Computed values

KRh2P2 in I4/mmm by HISS → density of states N(E) averaged over approximately E_F ± 0.2 eV 0.198 states/eV per atom
SrNiSnGe2 in I4mm by AM05 → density of states N(E) averaged over approximately E_F ± 0.2 eV 0.374 states/eV per atom
Pd3CuGa2 in Ibam, (010) surface, 6.6 Å film by HSE12s → density of states N(E) averaged over approximately E_F ± 0.2 eV 0.230 states/eV per atom
Ti₃FeIr₂ in P4/mmm, (101) surface plane, 11.2 Å thick layer by r²SCAN → density of states N(E) averaged over approximately E_F ± 0.2 eV 0.654 states/eV per atom
ZrTaIr₂ in P4/mmm, (110) surface plane, 4.2 Å thick layer by r²SCAN → density of states N(E) averaged over approximately E_F ± 0.2 eV 0.975 states/eV per atom
Y₂NiGa in P4/mmm by r²SCAN → density of states N(E) averaged over approximately E_F ± 0.2 eV 0.533 states/eV per atom, Drude ħω_p (rms average over x, y and z) 3.821 eV, ħω_p,ab 4.277 eV, intraband plasma frequency ω_p (E ∥ c) 2.684 eV, directionally averaged resistivity–mean free path product 16.33 10⁻¹⁶ Ω m², basal-plane ρλ 13.58 10⁻¹⁶ Ω m²
W₂Si₃C₅ in Imm2 by LDA → density of states N(E) averaged over approximately E_F ± 0.2 eV 0.396 states/eV per atom
TiRh₂Al in I4/mmm, (100) surface plane, 6.2 Å thick layer by LDA → density of states N(E) averaged over approximately E_F ± 0.2 eV 0.949 states/eV per atom
UCu₅ in F4̄3m by r²SCAN → density of states N(E) averaged over approximately E_F ± 0.2 eV 1.523 states/eV per atom
ordered Hf₁.₅Zr₀.₅N in Amm2 by HSE06 → density of states N(E) averaged over approximately E_F ± 0.2 eV 0.347 states/eV per atom
Fe₅Co₂Ni in Cmm2, +2% [100] uniaxial strain by SOGGA → density of states N(E) averaged over approximately E_F ± 0.2 eV 1.143 states/eV per atom, spin polarization near the Fermi level -35.20 %, highest spin magnetic moment among all atomic sites 2.409 μ_B
Ag₄Al₃ in Immm, biaxially strained by -1% in the (001) plane by LDA → density of states N(E) averaged over approximately E_F ± 0.2 eV 0.257 states/eV per atom
RuPtCuAl₆ in P4mm by LDA → density of states N(E) averaged over approximately E_F ± 0.2 eV 0.393 states/eV per atom
Pt4GeSi in P4mm by r²SCAN → density of states N(E) averaged over approximately E_F ± 0.2 eV 0.208 states/eV per atom, Drude ħω_p (rms average over x, y and z) 3.059 eV, ħω_p,ab 3.216 eV, intraband plasma frequency ω_p (E ∥ c) 2.717 eV, directionally averaged resistivity–mean free path product 30.67 10⁻¹⁶ Ω m², basal-plane ρλ 26.39 10⁻¹⁶ Ω m²
PtNiSi in P3m1 by r²SCAN → density of states N(E) averaged over approximately E_F ± 0.2 eV 0.364 states/eV per atom, Drude ħω_p (rms average over x, y and z) 5.348 eV, ħω_p,ab 5.475 eV, intraband plasma frequency ω_p (E ∥ c) 5.085 eV, directionally averaged resistivity–mean free path product 11.84 10⁻¹⁶ Ω m², basal-plane ρλ 11.98 10⁻¹⁶ Ω m²